DFT results

Within DFT (r2SCAN), Na2Cu(SeO4)2 (P-1) is found to have a formation energy from the elements of -1.14 eV atom⁻¹.

Within DFT (r2SCAN), MnGe4S2Se3 (R3m) (remark: not the ground state) is found to have a min. optical phonon freq. at Γ (imag. as negative) of 31.61 cm-1.

niobium diarsenide (#12) (under biaxial strain of +3% in the (100) plane) was studied in DFT (r2SCAN), where its min. optical phonon freq. at Γ (imag. as negative) equals 124.0 cm-1.

A F_{O} center in zinc monoxide (#186) (2a site (0, 0, 0.13), most favorable growth conditions for the defect) was studied in r2SCAN with HSE06 band edges, where its defect formation energy of the +1 charge state for E_F at the valence band edge equals -2.00 eV and its defect formation energy of the 0 charge state for E_F at the valence band edge equals 0.40 eV.

Within DFT (r2SCAN), the (110) In2SbTe surface (#123) (thickness t = 12.2 Å) is found to have a work function of 4.44 eV.

Within DFT (r2SCAN), ZrHf2O (#9) is found to have an elastic modulus c44 of 94.0 GPa, an elastic modulus c55 of 91.6 GPa, an elastic modulus c66 of 63.8 GPa, an elastic modulus c15 of 11.8 GPa, an elastic modulus c25 of -13.2 GPa and an elastic modulus c35 of 0.5 GPa.

Within DFT (r2SCAN), Ba8Bi6O21 (P-1) is found to have a Fermi-level DOS including spin-orbit effects of 0.11 per eV per atom.

Within r2SCAN+U, RbBa2V2F11 (I4/mmm) is found to have a principal EFG component V_zz at the Rb site of -3.45 ×10²¹ V/m², an EFG asymmetry (Rb) of 0.00, a Rb quadrupolar coupling constant C_Q (absolute value) of 11.1 MHz, a highest pure quadrupole resonance frequency of rubidium of 5.56 MHz, a principal EFG component V_zz at the Ba site of -2.41 ×10²¹ V/m² and an EFG asymmetry (Ba) of 0.00.